Simulation summary

In the lab, CaSi2 (C12, R-3m) shows a formation enthalpy of -151 kJ/mol, or -0.522 eV/atom (298 K). Within DFT (r2SCAN), tr3-CaSi2 is found to have a heat of formation of -0.43 eV per atom.
Within DFT (r2SCAN), TmNi2In [P6_3/mmc] (without spin polarization) is found to have a heat of formation of -0.44 eV per atom.
Co5Al3O12 [Pc] was studied in DFT (r2SCAN), where its heat of formation equals -2.06 eV per atom.
MgGeAs2 [Pna2_1] was studied in PBEsol+D3 (remark: doubtful: it includes the strain energy of another functional's geometry), where its heat of formation equals -0.24 eV per atom.